DFT results

a-SiC$_{1.667}$N$_{0.364}$ (mass density 2.682 g cm⁻³) by r2SCAN+rVV10 (remark: a learned potential made the glass) => Young's modulus 249.099 GPa, mean coordination 3.510, mean bond length 1.752 Å, formation energy 0.172 eV/atom, pressure -1.977 GPa